Calculated properties

InPt₂Ho in P6₃/mmc by r2SCAN -> percent change in lattice parameter a per 1% change in volume 0.27, percent change in lattice parameter c per 1% change in volume 0.45
strontium molybdenum trioxide in P4/mmm by r2SCAN+U -> percent change in lattice parameter a per 1% change in volume 0.37, percent change in lattice parameter c per 1% change in volume 0.27